| Compound | Symmetry | Method | Result |
|---|---|---|---|
| F1 Na1 O4 Yb4 | I4/m, No. 87 | r2SCAN | cell volume (Z = 2) 276.6 Å³ |
| Cd1 Na2 Se4 Si1 | I-42m, No. 121 | N12 | cell volume (Z = 2) 375.5 Å³ |
| Pd2Ge | P63/mmc | PET-MAD-S 1.6 (machine-learned potential) | cell volume 89.12 Å³; number of formula units Z 2; volume per atom 14.85 Å³ |
| Rb2Pa(IO3)6 | R-3 | r2SCAN | cell volume (hexagonal axes) 1430 Å³; number of atoms in the cell 81 |